Simulation summary

Task: estimate the r²SCAN result for Sc2Cu3Al (space group P63/mmc).
Answer: density of states at the Fermi energy 0.60 per eV per atom

Q: What does r²SCAN give for Pd12Pt5Au (space group C2/m)?
A: The density of states at the Fermi energy is 1.32 per eV per atom.

Q: What does r²SCAN give for red copper oxide (Cu2O) (space group Imma)?
A: The density of states at the Fermi energy is 0.005 per eV per atom.

Task: estimate the r²SCAN result for Y10Si3Se7 (space group C2/m).
Answer: density of states at the Fermi energy 0.33 per eV per atom

Q: What does r²SCAN give for Mg5CuAg4 (space group P4/mmm)?
A: The density of states at the Fermi energy is 0.27 per eV per atom.

Task: estimate the r²SCAN result for Zr3Ni2RhGa3 (space group P-62m).
Answer: density of states at the Fermi energy 0.47 per eV per atom

Task: estimate the r²SCAN result for Ni3Ga2Te2 (space group R-3m).
Answer: density of states at the Fermi energy 0.47 per eV per atom

Task: estimate the r²SCAN result for Tl2GaF8 (space group C2/m).
Answer: density of states at the Fermi energy 0.11 per eV per atom

Q: What does r²SCAN give for La4Cu3Zn (space group Pmm2)?
A: The density of states at the Fermi energy is 0.92 per eV per atom.

Q: What does r²SCAN give for ScHfN2 (space group P63/mmc)?
A: The density of states at the Fermi energy is 0.26 per eV per atom.

Task: estimate the r²SCAN result for La2CuIn2 (space group C2/m).
Answer: density of states at the Fermi energy 0.87 per eV per atom

Task: estimate the r2SCAN+rVV10 result for Ba2Ni (space group P63mc).
Answer: density of states at the Fermi energy 0.45 per eV per atom

Task: estimate the r²SCAN result for Mg2Ag2Zn15 (space group R-3m).
Answer: density of states at the Fermi energy 0.25 per eV per atom

Q: What does r²SCAN give for SrIn6Sn5 (space group Immm)?
A: The density of states at the Fermi energy is 0.51 per eV per atom.

Q: What does r²SCAN give for Ca2IrPtZn (space group Imm2)?
A: The density of states at the Fermi energy is 0.29 per eV per atom.

Task: estimate the r2SCAN+rVV10 result for Ba2SrTe2 (space group P4/mbm).
Answer: density of states at the Fermi energy 0.19 per eV per atom

Task: estimate the r²SCAN result for ordered Ni3Ga0.75Al0.25 (space group P4/mmm).
Answer: density of states at the Fermi energy 0.52 per eV per atom

Q: What does r²SCAN give for Ag4Zn2Ga (space group Cmmm)?
A: The density of states at the Fermi energy is 0.30 per eV per atom.

Q: What does r²SCAN give for Y4NiZn (space group F-43m)?
A: The density of states at the Fermi energy is 0.84 per eV per atom.

Q: What does r2SCAN+rVV10 give for BaEuMgSb2 (space group Cmc21)?
A: The density of states at the Fermi energy is 0.095 per eV per atom.

Task: estimate the r2SCAN+rVV10 result for Sr3TaAs4 (space group Pnma).
Answer: density of states at the Fermi energy 0.10 per eV per atom